DFT results

CH4O2N2 in P2_12_12_1 was studied in r²SCAN + spin-orbit coupling, where its valence-band spin splitting equals 0.00 meV and its energy separation of the spin-split conduction bands equals 0.00 meV. Within r²SCAN and r²SCAN+rVV10, LiTcO4·3H2O in P6_3mc is found to have an ω_LO,max of 3659 cm-1. Within r²SCAN, Rb2TiCl2F4 in C2/m is found to have a conduction-band density-of-states effective mass of 29 m_0, an effective DOS N_c (T = 300 K) of 3.9e+21 cm^-3, a splitting between the lowest and second-lowest conduction bands of 0.00 eV, a m_h of 7.7 m_0, a m_h* (DOS) of 11 m_0 and an effective density of states at the valence band edge at 300 K of 8.9e+20 cm^-3. Within r²SCAN and HSE06, scheelite GdNbO4 is found to have an ion-clamped dielectric constant of 4.21, a vibrational part of the static dielectric constant of 13.7, a real part of the refractive index of 2.05, a refractive index anisotropy (Δn) of 0.057, a reflectance R (hν < E_g) of 0.119 and an electronic polarizability of 9.47 Å³ per formula unit.